Calculations on KSbO2 (R-3m) with r²SCAN yield a cell volume (hexagonal axes) of 199.0 Å³ and a number of formula units Z of 3.
Calculations on V4Al5 (I4/mmm) with GGA-PBEsol yield a volume of the conventional unit cell of 253.8 Å³, a number of atoms in the cell of 18 and a volume per atom of 14.10 Å³.
Calculations on BiSbTe3 (C2) with GGA-PBE yield a conventional cell volume of 713.2 Å³ and a number of atoms in the cell of 20.
Calculations on cubic BaF2 (Fm-3m) with GGA-PBE (remark: doubtful) yield a volume of the conventional unit cell of 248.0 Å³ and a number of formula units Z of 4.